Computed values

compound & symmetry & theory & result \\
\hline
BaZnIn₂Ge & #44 & DFT (r2SCAN) & zz component of the Ba electric-field-gradient tensor in its principal axis system 3.84 ×10²¹ V/m²; asymmetry parameter of the electric field gradient at Ba 0.01; magnitude of e²qQ/h at the Ba site 21.9 MHz; position of the highest-frequency peak in the barium NQR spectrum 11.0 MHz; zz component of the Zn electric-field-gradient tensor in its principal axis system -2.48 ×10²¹ V/m²; asymmetry parameter of the electric field gradient at Zn 0.70 \\
CaTa2F11 & Ibam & DFT (r2SCAN) & zz component of the Ca electric-field-gradient tensor in its principal axis system 1.39 ×10²¹ V/m²; asymmetry parameter of the electric field gradient at Ca 0.74; magnitude of e²qQ/h at the Ca site 1.37 MHz; position of the highest-frequency peak in the calcium NQR spectrum 0.276 MHz; zz component of the Ta electric-field-gradient tensor in its principal axis system 20.0 ×10²¹ V/m²; asymmetry parameter of the electric field gradient at Ta 0.59 \\
NiP & #61 & DFT (r2SCAN) & zz component of the Ni electric-field-gradient tensor in its principal axis system 3.76 ×10²¹ V/m²; asymmetry parameter of the electric field gradient at Ni 0.68; magnitude of e²qQ/h at the Ni site 14.7 MHz; position of the highest-frequency peak in the nickel NQR spectrum 7.91 MHz; zz component of the P electric-field-gradient tensor in its principal axis system 5.75 ×10²¹ V/m²; asymmetry parameter of the electric field gradient at P 0.50 \\
Ca₅Bi₃F & #140 & r2SCAN+rVV10 & zz component of the F electric-field-gradient tensor in its principal axis system 0.36 ×10²¹ V/m²; asymmetry parameter of the electric field gradient at F 0.00 \\
MnFe₂InC & #12 & DFT (r2SCAN) & zz component of the Mn electric-field-gradient tensor in its principal axis system -9.80 ×10²¹ V/m²; asymmetry parameter of the electric field gradient at Mn 0.26; magnitude of e²qQ/h at the Mn site 78.2 MHz; position of the highest-frequency peak in the manganese NQR spectrum 23.2 MHz; zz component of the Fe electric-field-gradient tensor in its principal axis system -8.50 ×10²¹ V/m²; asymmetry parameter of the electric field gradient at Fe 0.39 \\
ScWMo₂ & #44 & DFT (r2SCAN) & zz component of the Sc electric-field-gradient tensor in its principal axis system 1.73 ×10²¹ V/m²; asymmetry parameter of the electric field gradient at Sc 0.16; magnitude of e²qQ/h at the Sc site 9.20 MHz; position of the highest-frequency peak in the scandium NQR spectrum 1.97 MHz; zz component of the W electric-field-gradient tensor in its principal axis system 13.5 ×10²¹ V/m²; asymmetry parameter of the electric field gradient at W 0.20 \\
C6H8MnN2O4S & Cmcm & r2SCAN+rVV10 & zz component of the N electric-field-gradient tensor in its principal axis system -6.75 ×10²¹ V/m²; asymmetry parameter of the electric field gradient at N 0.32; magnitude of e²qQ/h at the N site 3.33 MHz; position of the highest-frequency peak in the nitrogen NQR spectrum 2.77 MHz; zz component of the Mn electric-field-gradient tensor in its principal axis system -1.97 ×10²¹ V/m²; asymmetry parameter of the electric field gradient at Mn 0.84 \\
MoMn8Ru3 & P3m1 & DFT (r2SCAN) & zz component of the Mo electric-field-gradient tensor in its principal axis system -4.15 ×10²¹ V/m²; asymmetry parameter of the electric field gradient at Mo 0.58; magnitude of e²qQ/h at the Mo site 2.21 MHz; position of the highest-frequency peak in the molybdenum NQR spectrum 0.626 MHz \\
NaV₃(SO₄)₂(OH)₆ & #166 & r2SCAN+U & zz component of the S electric-field-gradient tensor in its principal axis system -1.51 ×10²¹ V/m²; asymmetry parameter of the electric field gradient at S 0.00; magnitude of e²qQ/h at the S site 2.53 MHz; position of the highest-frequency peak in the sulfur NQR spectrum 1.26 MHz \\
KNaCeF6 & P-3 & DFT (r2SCAN) & zz component of the K electric-field-gradient tensor in its principal axis system -0.75 ×10²¹ V/m²; asymmetry parameter of the electric field gradient at K 0.00; magnitude of e²qQ/h at the K site 1.09 MHz; position of the highest-frequency peak in the potassium NQR spectrum 0.544 MHz; zz component of the Na electric-field-gradient tensor in its principal axis system 1.66 ×10²¹ V/m²; asymmetry parameter of the electric field gradient at Na 0.00 \\
Sc₂Ti₂N₃ & #12 & DFT (r2SCAN) & zz component of the Sc electric-field-gradient tensor in its principal axis system 0.88 ×10²¹ V/m²; asymmetry parameter of the electric field gradient at Sc 0.21; magnitude of e²qQ/h at the Sc site 4.68 MHz; position of the highest-frequency peak in the scandium NQR spectrum 0.998 MHz; zz component of the Ti electric-field-gradient tensor in its principal axis system -4.48 ×10²¹ V/m²; asymmetry parameter of the electric field gradient at Ti 0.43 \\
Ca₂Pd₃AgSn₄ & #115 & DFT (r2SCAN) & zz component of the Ca electric-field-gradient tensor in its principal axis system 0.82 ×10²¹ V/m²; asymmetry parameter of the electric field gradient at Ca 0.28; magnitude of e²qQ/h at the Ca site 0.806 MHz; position of the highest-frequency peak in the calcium NQR spectrum 0.171 MHz; zz component of the Ag electric-field-gradient tensor in its principal axis system 1.78 ×10²¹ V/m²; asymmetry parameter of the electric field gradient at Ag 0.00 \\
MnCr₂TiO₆ & #146 & r2SCAN+U & zz component of the Mn electric-field-gradient tensor in its principal axis system 4.00 ×10²¹ V/m²; asymmetry parameter of the electric field gradient at Mn 0.00; magnitude of e²qQ/h at the Mn site 31.9 MHz; position of the highest-frequency peak in the manganese NQR spectrum 9.57 MHz; zz component of the Ti electric-field-gradient tensor in its principal axis system 3.07 ×10²¹ V/m²; asymmetry parameter of the electric field gradient at Ti 0.00 \\
beta-Be(OH)₂ & - & DFT (r2SCAN) & zz component of the Be electric-field-gradient tensor in its principal axis system 0.07 ×10²¹ V/m²; asymmetry parameter of the electric field gradient at Be 0.55; magnitude of e²qQ/h at the Be site 0.089 MHz; position of the highest-frequency peak in the beryllium NQR spectrum 0.047 MHz \\
Ca2Ir4Ga3Al & P-4m2 & DFT (r2SCAN) & zz component of the Ca electric-field-gradient tensor in its principal axis system -0.11 ×10²¹ V/m²; asymmetry parameter of the electric field gradient at Ca 0.62; magnitude of e²qQ/h at the Ca site 0.108 MHz; position of the highest-frequency peak in the calcium NQR spectrum 0.022 MHz; zz component of the Al electric-field-gradient tensor in its principal axis system -0.01 ×10²¹ V/m² \\
Ba₂PtIn₆ & #164 & DFT (r2SCAN) & zz component of the Ba electric-field-gradient tensor in its principal axis system 0.36 ×10²¹ V/m²; asymmetry parameter of the electric field gradient at Ba 0.00; magnitude of e²qQ/h at the Ba site 2.05 MHz; position of the highest-frequency peak in the barium NQR spectrum 1.03 MHz; zz component of the In electric-field-gradient tensor in its principal axis system -11.7 ×10²¹ V/m²; asymmetry parameter of the electric field gradient at In 0.17 \\